## Ni-Rh compound NiRh4 (No. 166)
r2SCAN meta-GGA results
energy above hull (E_hull): 30 meV/atom
cohesive energy: 5.25 eV atom⁻¹
DOS at the Fermi level: 1.22 per eV per atom
unrenormalised electronic heat capacity coefficient: 14.35 mJ/(mol K²)
density: 11.82 g/cm³

## Ti6Sc2N (P-3m1)
PBEsol+DMFT results
γ: 26.766 mJ/(mol K²)

## anatase HfO2 (I41/amd)
r2SCAN meta-GGA results
S_vib(50 K): 4.5 J/(mol K)
S_vib(100 K): 15.9 J/(mol K)
S_vib(200 K): 40.5 J/(mol K)
S_vib(298 K): 61.2 J/(mol K)
S_vib(600 K): 105.9 J/(mol K)
S_vib(1000 K): 142.2 J/(mol K)
experiment: HfO2 (phase not stated): standard entropy 59.37 J/(mol K) (298 K)

## strontium calcium yttrium selenide Sr3CaY3Se8 (No. 166)
r²SCAN+rVV10 results
energy above hull (E_hull): 46 meV/atom
cohesive energy: 5.09 eV atom⁻¹
DOS at the Fermi level: 0.21 per eV per atom
unrenormalised electronic heat capacity coefficient: 7.5 mJ/(mol K²)
density: 4.73 g/cm³

## chromium selenide Cr2Se3 (No. 12)
r2SCAN meta-GGA results
energy above hull (E_hull): 54 meV/atom
cohesive energy: 3.69 eV atom⁻¹
DOS at the Fermi level: 0.37 per eV per atom
unrenormalised electronic heat capacity coefficient: 4.40 mJ/(mol K²)
density: 5.66 g/cm³
experiment: density 5.84 g/cm³ (M (monoclinic, I2/m), X-ray density); Cr2Se3 (phase not stated): cohesive energy 3.47 eV per atom (heats of formation)

## Hf-Rh-Zn compound HfRh2Zn (No. 225)
r2SCAN meta-GGA results
energy above hull (E_hull): 0.0 meV/atom
cohesive energy: 5.58 eV atom⁻¹
DOS at the Fermi level: 0.15 per eV per atom
unrenormalised electronic heat capacity coefficient: 1.40 mJ/(mol K²)
density: 12.37 g/cm³
formation enthalpy with spin-orbit coupling: -0.904 eV atom⁻¹

## PdSi (Pm-3m)
PBEsol+DMFT results
γ: 1.672 mJ/(mol K²)

## Ti-Sn-Bi compound Ti10Sn3Bi3 (No. 189)
r2SCAN meta-GGA results
energy above hull (E_hull): 53 meV/atom
cohesive energy: 4.24 eV atom⁻¹
DOS at the Fermi level: 0.59 per eV per atom
unrenormalised electronic heat capacity coefficient: 22.2 mJ/(mol K²)
density: 7.72 g/cm³
formation enthalpy with spin-orbit coupling: -0.254 eV atom⁻¹